Simulation summary

rhombohedral Y3Ni7B2 in R-3m by r²SCAN => shortest Ni–B distance 2.03 angstrom, dNN(Ni–Ni) 2.50 angstrom, shortest Y–Ni distance 2.90 angstrom
AlSb0.5As0.5/In0.5Al0.375Ga0.125As heterostructure, coherently strained to (001)-oriented InP by HSE06+SOC => conduction-band edge of In0.5Al0.375Ga0.125As above that of AlSb0.5As0.5 -0.556 eV, valence-band edge of AlSb0.5As0.5 above that of In0.5Al0.375Ga0.125As 0.184 eV, calculated band gap of AlSb0.5As0.5 1.566 eV, calculated band gap of In0.5Al0.375Ga0.125As 1.194 eV
monoclinic BaCa2Ge2 in P21/m by r²SCAN => formation enthalpy -0.66 eV per atom
YNiSn4 in Cmmm by r²SCAN => σ_abs/V for a small spherical nanoparticle in water at λ = 400–700 nm 14 μm²/μm³, σ_abs/V for a small spherical nanoparticle in water at λ = 700–1350 nm 3.9 μm²/μm³
orthorhombic Ca2ZnAs2 in Cmc21 by r²SCAN => C44 29.6 GPa, C55 41.4 GPa, C66 41.9 GPa
trigonal Cd3Hg2Zn3S8 in P3m1 by HSE => calculated largest energy gap near the Fermi level 1.652 eV, calculated occupied-unoccupied gap 1.652 eV
orthorhombic Ca3AlP3 in Pnma by HSE => calculated electronic band gap 1.56 eV
zincblende CdS in F-43m, hole-type charge carriers by r2SCAN+SOC => 600 K Seebeck coefficient when doped to 1e+18 carriers per cubic centimeter 696 uV/K, 600 K Seebeck coefficient when doped to 1e+19 carriers per cubic centimeter 498 uV/K, 600 K Seebeck coefficient when doped to 1e+20 carriers per cubic centimeter 302 uV/K, 600 K Seebeck coefficient when doped to 1e+21 carriers per cubic centimeter 127 uV/K
Rb2TeS4 in C2/m by r2SCAN+rVV10 => Vzz(Rb) -2.53 ×10²¹ V/m², η of the EFG at Rb 0.32, modulus of the rubidium nuclear quadrupole coupling e²Qq/h 8.18 MHz, highest Rb NQR frequency 4.16 MHz, Vzz(Te) -109 ×10²¹ V/m², η of the EFG at Te 0.06
cubic PtSbS in P213 by r²SCAN => superconducting transition temperature for μ* = 0.10 3.9 K, superconducting transition temperature for μ* = 0.16 1.7 K
monoclinic Na2Gd2MgSi4O12F2 in P21/c by r²SCAN => square root of the per-axis mean-square displacement (MSD) of Na at 298 K 0.140 angstrom, square root of the per-axis mean-square displacement (MSD) of Gd at 298 K 0.069 angstrom, square root of the per-axis mean-square displacement (MSD) of Mg at 298 K 0.076 angstrom, square root of the per-axis mean-square displacement (MSD) of Si at 298 K 0.067 angstrom, square root of the per-axis mean-square displacement (MSD) of O at 298 K 0.089 angstrom, square root of the per-axis mean-square displacement (MSD) of F at 298 K 0.088 angstrom
cubic TiAl3 by r²SCAN => formation enthalpy -0.41 eV per atom; vs expt.: TiAl3 (I4/mmm): formation enthalpy = -34 kcal/mol